Computed values

At the r2SCAN level, tetragonal RhMgLa₂Sr [No. 123] shows a modulus of rigidity of 19.8 GPa, an elastic modulus (E) of 51.1 GPa, a Poisson ratio (ν) of 0.29, a theoretical density of 4.82 g/cc, an inverse volume compressibility of 39.4 GPa and an A^U of 0.49. According to r2SCAN, tetragonal SnMgLa [No. 139] has a modulus of rigidity of 35.0 GPa, an elastic modulus (E) of 86.1 GPa, a Poisson ratio (ν) of 0.23, a theoretical density of 5.38 g/cc, an inverse volume compressibility of 52.9 GPa and an A^U of 0.56. According to r2SCAN, CaYNi2In4 [Amm2] has a modulus of rigidity of 40.0 GPa, an elastic modulus (E) of 102 GPa, a Poisson ratio (ν) of 0.28, a theoretical density of 7.00 g/cc, an inverse volume compressibility of 75.8 GPa and an A^U of 0.63. According to r2SCAN, tetragonal In₄PtY₅ [No. 123] has a modulus of rigidity of 28.6 GPa, an elastic modulus (E) of 75.4 GPa, a Poisson ratio (ν) of 0.32, a theoretical density of 7.17 g/cc, an inverse volume compressibility of 68.4 GPa and an A^U of 1.7. According to r2SCAN+U, palladium cobaltate delafossite has a modulus of rigidity of 97.8 GPa, an elastic modulus (E) of 257 GPa, a Poisson ratio (ν) of 0.31, a theoretical density of 7.99 g/cc, an inverse volume compressibility of 220 GPa and an A^U of 1.2. Experiment gives it a bulk modulus of 224 GPa (delafossite, 3rd-order Birch-Murnaghan fit, high-pressure XRD). According to r2SCAN, Mn3Ga [I4/mmm] has a modulus of rigidity of 50 GPa. At the r2SCAN level, LaYScAlO6 [P42] shows a modulus of rigidity of 97 GPa and an elastic modulus (E) of 247 GPa. According to r2SCAN, tetragonal Al₅Ti₂Hf [No. 139] has a modulus of rigidity of 86.0 GPa, an elastic modulus (E) of 207 GPa, a Poisson ratio (ν) of 0.21, a theoretical density of 5.17 g/cc, an inverse volume compressibility of 118 GPa and an A^U of 0.26. At the r2SCAN level, ZrTaN3 [Ibca] shows a modulus of rigidity of 125 GPa and an elastic modulus (E) of 321 GPa. According to r2SCAN, anti-ThCr2Si2-type BiHo₂O₂ has a modulus of rigidity of 37.9 GPa, an elastic modulus (E) of 98.2 GPa, a Poisson ratio (ν) of 0.29, a theoretical density of 9.61 g/cc, an inverse volume compressibility of 78.1 GPa and an A^U of 1.0. At the r2SCAN level, HfZnIn2 [P4/mmm] shows a modulus of rigidity of 53.4 GPa, an elastic modulus (E) of 135 GPa, a Poisson ratio (ν) of 0.27, a theoretical density of 9.98 g/cc, an inverse volume compressibility of 96.1 GPa and an A^U of 0.01. According to r2SCAN, La4Ti5Si4O22 [C2/m] has a modulus of rigidity of 77 GPa and an elastic modulus (E) of 199 GPa. At the r2SCAN level, Ag4SnSe5 [I4/m] shows a modulus of rigidity of 23.6 GPa, an elastic modulus (E) of 62.8 GPa, a Poisson ratio (ν) of 0.33, a theoretical density of 7.21 g/cc, an inverse volume compressibility of 61.7 GPa and an A^U of 0.61. At the r2SCAN level, hexagonal Sn₃RaO₄ [No. 190] shows a modulus of rigidity of 22 GPa and an elastic modulus (E) of 55 GPa. According to r2SCAN+U, Tl6TeO6 [R-3] has a modulus of rigidity of 11 GPa and an elastic modulus (E) of 30 GPa. According to r2SCAN, Sc2CoNi [P4/mmm] has a modulus of rigidity of 61.8 GPa, an elastic modulus (E) of 155 GPa, a Poisson ratio (ν) of 0.26, a theoretical density of 5.50 g/cc, an inverse volume compressibility of 107 GPa and an A^U of 0.01.